Calculated properties

| Crystal | Symmetry | Case | Method | Remark | Result |
|---|---|---|---|---|---|
| Zr₂HfN₃ | P3̄m1, no. 164 | - | DFT-PBEsol | without LO-TO splitting | maximum zone-center phonon frequency (no LO-TO splitting) 528 cm-1 |
| Bi2Po2Te | R-3m | - | hybrid DFT (HSE06) | - | theoretical energy gap 0.41 eV |
| NiPS₄ | C2/m, no. 12 | two-dimensional crystal, 2L | r2SCAN+rVV10 | - | near-Fermi-level density of states (DOS, window half-width ≈ 0.2 eV) 0.277 states/eV per atom; maximum local spin moment 0.879 Bohr magnetons |
| Hg3CoO2F6 | R-3m | - | r2SCAN+rVV10 | - | heat of formation -1.47 eV per atom |
| Cs₂NaRuCl₆ | P3̄m1, no. 164 | - | DFT (r2SCAN) | - | largest local moment 0.75 Bohr magnetons; saturation magnetisation μ_0M_s 0.04 T; energy by which FM order is favored over the best competing order 0.0 meV per magnetic atom |
| LiTaPt₂ | C2/m, no. 12 | - | DFT (r2SCAN) | - | theoretical density 15.89 g/cm³; cohesive energy per atom 5.79 eV per atom; N(EF) 0.53 per eV per atom |
| Sr2LuTaO6 | P21/c | - | DFT (r2SCAN) | - | atomic volume 13.6 Å^3/atom |
| HfSiS | P4/nmm, no. 129 | - | DFT (r2SCAN) | - | ρph(300 K) along the best-conducting direction (r2SCAN) 12.13 micro-ohm cm; resistivity anisotropy ρ_max/ρ_min (r2SCAN) 6.68; phonon-limited resistivity at 77 K from the Ziman formula (r2SCAN) 1.62 micro-ohm cm; phonon-limited (1/ρ)(dρ/dT) at T = 300 K 0.41 % per K; electron transport lifetime τtr at 300 K (Drude model, r2SCAN) 37.3 fs; unscreened plasma frequency ωp from the r²SCAN functional 2.78 eV |